crystal; space group; method; remark; result
rhombohedral C8Si7Sn; R3m, no. 160; GGA-PBE; -; volume of the conventional unit cell (hexagonal axes, 48 atoms) 536.9 Å³
monoclinic Ba2Se3Sn2Te3; Cm, no. 8; MACE-MPA-0 (machine-learned potential); doubtful: it relaxed to a cell whose proportions differ from the given one's by over 8%; volume of the conventional unit cell (20 atoms) 721.4 Å³
4H-zinc monosulfide; -; PET-OMat-S (machine-learned potential); -; "volume of the conventional unit cell 161.8 Å³; number of formula units Z 4"
tetragonal ReTa2W; P4/nmm, no. 129; r²SCAN; -; "volume of the conventional unit cell 131.9 Å³; number of atoms in the cell 8"
Sc5Co4Pd; P4/mmm; N12; -; volume of the conventional unit cell (Z = 1) 151.2 Å³
LaZn3Si; I4mm; GGA-PBEsol; -; "volume of the conventional unit cell 181.9 Å³; number of formula units Z 2"
Sr3MnO5; P4/mmm; r2SCAN+U; -; "volume of the conventional unit cell 124.7 Å³; number of formula units Z 1"
triclinic As2CrO7Rb; P-1, no. 2; r2SCAN+U; -; volume of the conventional unit cell (Z = 2) 318.1 Å³
vacancy-ordered double perovskite CrCs2I6; Fm-3m, no. 225; r2SCAN+U+rVV10; -; "volume of the conventional unit cell 1448 Å³; number of atoms in the cell 36"
rhombohedral CCl6In4O; R3m, no. 160; rev-vdW-DF2; -; "volume of the conventional unit cell (hexagonal axes) 1093 Å³; number of atoms in the cell 36"
monoclinic Au2BiNaRb3Sb; Pm, no. 6; r²SCAN; -; "volume of the conventional unit cell 286.8 Å³; number of atoms in the cell 8"
Zr2Ru3Sn; P-3m1; PET-OMat-S (machine-learned potential); -; "volume of the conventional unit cell (Z = 1) 102.8 Å³; volume per atom 17.14 Å³"
Ni5BiTe2; I4/mmm; rVV10; -; "volume of the conventional unit cell 295.9 Å³; number of formula units Z 2"
hexagonal As7Eu2Mn9Ru3; P-6, no. 174; PBE+U; -; "volume of the conventional unit cell 315.0 Å³; number of atoms in the cell 21"
tetragonal ClFRb; I4/mmm, no. 139; MS0; -; "volume of the conventional unit cell 302.0 Å³; number of formula units Z 4"
BaB2ZrS3O3; P1; GGA-PBEsol; -; "volume of the conventional unit cell 173.3 Å³; number of atoms in the cell 10; volume per atom 17.33 Å³"
TiRuTe; F-43m; GGA-PBEsol; -; "volume of the conventional unit cell 224.5 Å³; number of atoms in the cell 12; volume per atom 18.71 Å³"
tetragonal Co2HfSi2; I4/mmm, no. 139; PET-MAD-S 1.6 (machine-learned potential); -; volume of the conventional unit cell (10 atoms) 130.7 Å³
orthorhombic Ag2GeHgS2Te2; Aem2, no. 39; PET-OMat-S (machine-learned potential); -; "volume of the conventional unit cell 909.3 Å³; number of atoms in the cell 32; volume per atom 28.42 Å³"
trigonal BiFeO6Sb; P-3, no. 147; r2SCAN+U; -; "volume of the conventional unit cell 224.6 Å³; number of atoms in the cell 18; volume per atom 12.48 Å³"
HfCuGa; P63mc; MS2; -; "volume of the conventional unit cell 94.56 Å³; number of atoms in the cell 6; volume per atom 15.76 Å³"
RhNiAgIn3; Amm2; r²SCAN; -; "volume of the conventional unit cell (Z = 2) 205.2 Å³; volume per atom 17.10 Å³"
monoclinic Br3ClCs2Hg; Cm, no. 8; r²SCAN; -; volume of the conventional unit cell (Z = 2) 545.1 Å³
PrPt2; Fd-3m; r2SCAN0; -; "volume of the conventional unit cell 465.1 Å³; number of formula units Z 8"